Simulation summary

When WSeTe (P63mc) is calculated with optB88-vdW, the volume of the unit cell (Z = 2) is 144.9 Å³.

We ran GGA-PBEsol on Nb8AsP7 (Cmm2) and found that its volume of the unit cell is 504.1 Å³, its number of formula units Z is 2 and its volume per atom is 15.75 Å³.

We ran SG4 on Al3Sb2Se (Immm) and found that its volume of the unit cell (12 atoms) is 259.1 Å³.

When Ca4BaTe5 (C2/m) is calculated with GGA-PBEsol, the volume of the unit cell is 664.1 Å³ and the number of formula units Z is 2.

When B5AlN6 (R3) is calculated with GFN1-xTB (tight binding), the volume of the unit cell (hexagonal axes) is 243.5 Å³, the number of formula units Z is 3 and the volume per atom is 6.763 Å³.

When Zn2CdO3 (Cmc21) is calculated with r²SCAN, the volume of the unit cell (24 atoms) is 314.4 Å³.

When RuW (Pm-3m) is calculated with r²SCAN, the volume of the unit cell (Z = 1) is 30.19 Å³.

When Pt2KSe3 (R-3m) is calculated with r2SCAN+rVV10, the volume of the unit cell (hexagonal axes) is 895.7 Å³, the number of atoms in the cell is 36 and the volume per atom is 24.88 Å³.

When Hf3AuCu2 (P4/mmm) is calculated with r²SCAN, the volume of the unit cell is 105.3 Å³ and the number of atoms in the cell is 6.

We ran r²SCAN on rocksalt ThN and found that its volume of the unit cell is 138.2 Å³, its number of atoms in the cell is 8 and its volume per atom is 17.27 Å³.

We ran r²SCAN on RuCu2O5 (Cmmm) and found that its volume of the unit cell is 376.6 Å³ and its number of atoms in the cell is 32.

When A15 Nb3Si (Pm-3n) is calculated with OFR2, the volume of the unit cell (Z = 2) is 130.3 Å³.

When Hf9Mo4Fe (P63/mmc) is calculated with r²SCAN, the volume of the unit cell (Z = 2) is 545.7 Å³.

When Ni9Pt2Mn (Cmmm) is calculated with PET-OMat-S (machine-learned potential), the volume of the unit cell is 284.4 Å³, the number of formula units Z is 2 and the volume per atom is 11.85 Å³.

When W2MoSi6 (C222) is calculated with PET-OMat-S (machine-learned potential), the volume of the unit cell (Z = 2) is 244.5 Å³ and the volume per atom is 13.58 Å³.

When CuNaClI (P4/mmm) is calculated with revPBE, the volume of the unit cell (Z = 1) is 107.0 Å³.

When Fe2Mn2Sc4Si3Ge (Pm) is calculated with MACE-MPA-0 (machine-learned potential) (remark: doubtful: it relaxed to a cell whose proportions differ from the given one's by over 8%), the volume of the unit cell is 185.4 Å³ and the number of atoms in the cell is 12.

We ran PET-OMAD-S+D3(BJ) (machine-learned potential) on minrecordite ZnCaC2O6 and found that its volume of the unit cell (hexagonal axes, Z = 3) is 313.9 Å³.

When cubic GeTe (Fm-3m) is calculated with PET-OMAD-S (machine-learned potential), the volume of the unit cell (8 atoms) is 205.2 Å³.

We ran GFN1-xTB (tight binding) on MoWS4 (P-6m2) (remark: doubtful: it relaxed to a cell whose proportions differ from the given one's by over 8%) and found that its volume of the unit cell is 103.8 Å³, its number of atoms in the cell is 6 and its volume per atom is 17.30 Å³.

When Pt5V4Ge5 (I-4) is calculated with r²SCAN, the volume of the unit cell is 495.9 Å³ and the number of formula units Z is 2.

We ran r²SCAN on CdS (P63mc) and found that its volume of the unit cell (8 atoms) is 203.2 Å³ and its volume per atom is 25.39 Å³.

We ran r²SCAN on GaCuLi2Cs2S4 (Ibam) and found that its volume of the unit cell (40 atoms) is 932.0 Å³ and its volume per atom is 23.30 Å³.

We ran GGA-PBEsol on MgCaGe2Si2 (R3m) and found that its volume of the unit cell (hexagonal axes) is 377.4 Å³ and its number of formula units Z is 3.